DFT results

r2SCAN gives Ca$_2$TbMgMn$_3$As$_3$O$_3$ (P4/nmm, no. 129) a lattice mismatch strain on Fe(001) (best symmetry-preserving match) of 1.4 %, a minimum matching area on Fe(001) within 2% lattice mismatch of 16 Å², a lattice mismatch strain with Fe(001) for the best simple match that retains symmetry of 1.4 % and a misfit strain for the best simple lattice match to Fe(001) of 1.4 %.